Calculated properties

Calculations on the AlNiHf (11-21) surface in P-62m (terminated by NiAl over Hf) with DFT-r2SCAN yield a vacuum work function of 4.5 eV.
Calculations on 53SiO2-47MgO glass (mol%) with DFT-r2SCAN (remark: a learned potential made the glass) yield a zero-frequency dielectric constant of 6.394.